r2SCAN + spin-orbit coupling gives orthorhombic PdTl2Se2 [No. 55] (remark: The undoped crystal's own electrons and holes change the coefficient by 10 μV/K or more up to 10²⁰ per cm³ at 300 K, up to 10²⁰ at 600 K and up to 10²¹ at 900 K, and the second set's often at heavier doping and lower temperature too. Those values, of which some even have their sign reversed, hang on the overlap, and on giving electrons and holes the same relaxation time. r2SCAN can close a real gap. HSE06 gives these bands a gap of 0.11 eV) a undoped conductivity over relaxation time (300 K) of 17 ×10¹⁸ per Ω m s, a undoped conductivity over relaxation time (600 K) of 23 ×10¹⁸ per Ω m s and a undoped conductivity over relaxation time (900 K) of 31 ×10¹⁸ per Ω m s. r2SCAN + spin-orbit coupling predicts that monoclinic SnCdCu2Te3Se [No. 8] (remark: The undoped crystal's own electrons and holes change the coefficient by 10 μV/K or more up to 10¹⁹ per cm³ at 300 K, up to 10²⁰ at 600 K and up to 10²⁰ at 900 K, and the second set's often at heavier doping and lower temperature too. Those values, of which some even have their sign reversed, hang on the gap, and on giving electrons and holes the same relaxation time. r2SCAN usually makes a gap too narrow. HSE06 gives these bands a gap of 0.51 eV) has a undoped conductivity over relaxation time (best conducting, 300 K) of 0.61 ×10¹⁸ per Ω m s, a undoped conductivity over relaxation time (best conducting, 600 K) of 2.2 ×10¹⁸ per Ω m s, a undoped conductivity over relaxation time (best conducting, 900 K) of 4.6 ×10¹⁸ per Ω m s, a undoped conductivity over relaxation time (second, 300 K) of 0.49 ×10¹⁸ per Ω m s, a undoped conductivity over relaxation time (second, 600 K) of 1.8 ×10¹⁸ per Ω m s and a undoped conductivity over relaxation time (second, 900 K) of 3.7 ×10¹⁸ per Ω m s. r2SCAN + spin-orbit coupling gives rhombohedral CaSb2Te4 [No. 166] (remark: The undoped crystal's own electrons and holes change the coefficient by 10 μV/K or more up to 10¹⁸ per cm³ at 600 K and up to 10¹⁹ at 900 K, and the second set's often at heavier doping and lower temperature too. Those values, of which some even have their sign reversed, hang on the gap, and on giving electrons and holes the same relaxation time. r2SCAN usually makes a gap too narrow. HSE06 gives these bands a gap of 0.53 eV) a undoped conductivity over relaxation time (a, 300 K) of 0.0011 ×10¹⁸ per Ω m s, a undoped conductivity over relaxation time (a, 600 K) of 0.10 ×10¹⁸ per Ω m s, a undoped conductivity over relaxation time (a, 900 K) of 0.57 ×10¹⁸ per Ω m s, a undoped conductivity over relaxation time (c, 300 K) of 0.00022 ×10¹⁸ per Ω m s and a undoped conductivity over relaxation time (c, 600 K) of 0.018 ×10¹⁸ per Ω m s. HSE06 + spin-orbit coupling gives tetragonal AlAgSiTe4 [No. 82] a undoped conductivity over relaxation time (a, 900 K) of 0.00026 ×10¹⁸ per Ω m s and a undoped conductivity over relaxation time (c, 900 K) of 0.00035 ×10¹⁸ per Ω m s. r2SCAN + spin-orbit coupling predicts that monoclinic HgAg2SiTe2Se2 [No. 5] (remark: The undoped crystal's own electrons and holes change the coefficient by 10 μV/K or more up to 10¹⁸ per cm³ at 600 K and up to 10¹⁹ at 900 K, and the second set's often at heavier doping and lower temperature too. Those values, of which some even have their sign reversed, hang on the gap, and on giving electrons and holes the same relaxation time. r2SCAN usually makes a gap too narrow. HSE06 gives these bands a gap of 0.88 eV) has a undoped conductivity over relaxation time (300 K) of 7.7e-05 ×10¹⁸ per Ω m s, a undoped conductivity over relaxation time (600 K) of 0.030 ×10¹⁸ per Ω m s and a undoped conductivity over relaxation time (900 K) of 0.32 ×10¹⁸ per Ω m s. HSE06 + spin-orbit coupling gives tetragonal GaNi2Hf2Sb [No. 122] a undoped conductivity over relaxation time (300 K) of 0.00010 ×10¹⁸ per Ω m s, a undoped conductivity over relaxation time (600 K) of 0.056 ×10¹⁸ per Ω m s and a undoped conductivity over relaxation time (900 K) of 0.62 ×10¹⁸ per Ω m s. HSE06 + spin-orbit coupling predicts that rhombohedral BiCaO3 [No. 146] has a undoped conductivity over relaxation time (900 K) of 0.00067 ×10¹⁸ per Ω m s. HSE06 + spin-orbit coupling predicts that monoclinic BeAs2 [No. 14] has a undoped conductivity over relaxation time (900 K) of 0.0027 ×10¹⁸ per Ω m s. r2SCAN + spin-orbit coupling gives rhombohedral Bi2GeSe4 [No. 160] (remark: The undoped crystal's own electrons and holes change the coefficient by 10 μV/K or more up to 10¹⁹ per cm³ at 300 K, up to 10²⁰ at 600 K and up to 10²⁰ at 900 K, and the second set's often at heavier doping and lower temperature too. Those values, of which some even have their sign reversed, hang on the overlap, and on giving electrons and holes the same relaxation time. r2SCAN can close a real gap. HSE06 gives these bands a gap of 0.03 eV) a undoped conductivity over relaxation time (300 K) of 2.2 ×10¹⁸ per Ω m s, a undoped conductivity over relaxation time (600 K) of 5.0 ×10¹⁸ per Ω m s and a undoped conductivity over relaxation time (900 K) of 8.1 ×10¹⁸ per Ω m s. HSE06 + spin-orbit coupling predicts that monoclinic Be2Si2As3P [No. 5] has a undoped conductivity over relaxation time (best conducting, 900 K) of 0.00064 ×10¹⁸ per Ω m s, a undoped conductivity over relaxation time (second, 900 K) of 0.00052 ×10¹⁸ per Ω m s and a undoped conductivity over relaxation time (third, 900 K) of 0.00051 ×10¹⁸ per Ω m s. HSE06 + spin-orbit coupling gives Ti4AlN3 MAX phase a undoped conductivity over relaxation time (300 K) of 79 ×10¹⁸ per Ω m s, a undoped conductivity over relaxation time (600 K) of 86 ×10¹⁸ per Ω m s and a undoped conductivity over relaxation time (900 K) of 95 ×10¹⁸ per Ω m s. r2SCAN + spin-orbit coupling gives tetragonal ZrBaN2 [No. 129] a undoped conductivity over relaxation time (a, 900 K) of 0.0026 ×10¹⁸ per Ω m s and a undoped conductivity over relaxation time (c, 900 K) of 6.4e-05 ×10¹⁸ per Ω m s.